Computed values

Crystal & Space group & Functional & Result \\
\hline
CsRbGd2Te4 & P-6m2, No. 187 & r2SCAN+rVV10 & Bader partial charge averaged over Cs sites 0.75 e; Bader partial charge averaged over Rb sites 0.78 e; Bader partial charge averaged over Gd sites 1.78 e; Bader partial charge averaged over Te sites -1.27 e \\
KSe2I4 & P1, No. 1 & r2SCAN+rVV10 & Bader partial charge averaged over K sites 0.83 e; Bader partial charge averaged over Se sites -0.04 e; Bader partial charge averaged over I sites -0.19 e \\
TlBiSnS3 & P2_1/m, No. 11 & r2SCAN+rVV10 & Bader partial charge averaged over Tl sites 0.61 e; Bader partial charge averaged over Bi sites 1.34 e; Bader partial charge averaged over Sn sites 1.04 e; Bader partial charge averaged over S sites -1.00 e \\
V2GaN & R3m, No. 160 & r²SCAN & Bader partial charge averaged over V sites 1.14 e; Bader partial charge averaged over Ga sites -0.58 e; Bader partial charge averaged over N sites -1.70 e \\
Sn3SeS3 & P2_1/m, No. 11 & r2SCAN+rVV10 & Bader partial charge averaged over Sn sites 1.18 e; Bader partial charge averaged over Se sites -0.84 e; Bader partial charge averaged over S sites -0.90 e \\
Sc8MgAg2 & C2/m & r²SCAN & Bader partial charge averaged over Mg sites -0.77 e; Bader partial charge averaged over Ag sites -2.38 e \\
Li2CoP2O7 & C2/c, No. 15 & r2SCAN+U & Bader partial charge averaged over Li sites 0.91 e; Bader partial charge averaged over Co sites 1.44 e; Bader partial charge averaged over P sites 3.88 e; Bader partial charge averaged over O sites -1.57 e \\
TiSnSe4 & P2/m, No. 10 & r2SCAN+rVV10 & Bader partial charge averaged over Ti sites 1.75 e; Bader partial charge averaged over Sn sites 1.35 e; Bader partial charge averaged over Se sites -0.78 e \\
SrAgAsO4 & Imma & r²SCAN & Bader partial charge averaged over Ag sites 0.59 e; Bader partial charge averaged over Sr sites 1.67 e; Bader partial charge averaged over As sites 2.79 e; Bader partial charge averaged over O sites -1.26 e \\
CsCaTaS4 & P2_1/m, No. 11 & r2SCAN+rVV10 & Bader partial charge averaged over Cs sites 0.84 e; Bader partial charge averaged over Ca sites 1.55 e; Bader partial charge averaged over Ta sites 2.04 e; Bader partial charge averaged over S sites -1.11 e \\
Ca2CuZn & R3m, No. 160 & r2SCAN+rVV10 & Bader partial charge averaged over Ca sites 1.06 e; Bader partial charge averaged over Cu sites -1.17 e; Bader partial charge averaged over Zn sites -0.95 e \\
Cs2CdTiS4 & Fddd, No. 70 & r2SCAN+rVV10 & Bader partial charge averaged over Cs sites 0.84 e; Bader partial charge averaged over Cd sites 0.78 e; Bader partial charge averaged over Ti sites 1.77 e; Bader partial charge averaged over S sites -1.05 e \\
Na3AsS3 & P213 & r²SCAN & Bader partial charge averaged over Na sites 0.86 e; Bader partial charge averaged over As sites 0.77 e; Bader partial charge averaged over S sites -1.12 e \\
C18H20Ag2N8 & P-1, No. 2 & r2SCAN+rVV10 & Bader partial charge averaged over Ag sites 0.45 e; Bader partial charge averaged over C sites 0.40 e; Bader partial charge averaged over N sites -1.39 e; Bader partial charge averaged over H sites 0.15 e \\
C13H5Cl4N2S & P-1, No. 2 & r2SCAN+rVV10 & Bader partial charge averaged over C sites 0.16 e; Bader partial charge averaged over H sites 0.07 e; Bader partial charge averaged over N sites -1.30 e; Bader partial charge averaged over S sites 0.95 e; Bader partial charge averaged over Cl sites -0.18 e \\
K4NdAc3S8 & R-3m & r2SCAN+rVV10 & Bader partial charge averaged over K sites 0.81 e; Bader partial charge averaged over Nd sites 1.98 e; Bader partial charge averaged over Ac sites 2.06 e; Bader partial charge averaged over S sites -1.42 e \\